First-principles data

Compound & Symmetry & Functional & Energy of mixing from ScSeCl and ScTeCl in the Pmmn structure [meV/atom] \\
\hline
Sc4Te3SeCl4 & Fmm2 & HSE06+D3 & 10.44 \\